We ran r²SCAN on LiIr(SO4)2 (space group C2/m, #12) and found that its ρ is 4.86 g/cm3, its energy above the convex hull of competing phases is 6 meV/atom and its E_coh per atom is 4.49 eV atom⁻¹. We ran r2SCAN+rVV10 on BaCa2Br6 (space group Pbcn, #60) and found that its ρ is 3.81 g/cm3, its energy above the convex hull of competing phases is 16 meV/atom and its E_coh per atom is 4.08 eV atom⁻¹.